Computed values

r2SCAN run on Mn3Zn [P4/mmm] finished: bulk modulus = 86 GPa
r²SCAN+rVV10 run on YCBr [C2/m] finished: bulk modulus = 34 GPa
r2SCAN run on La2MgCu [P4/mmm] finished: bulk modulus = 42 GPa
r2SCAN run on NdFe4P12 [Im-3] finished: bulk modulus = 165 GPa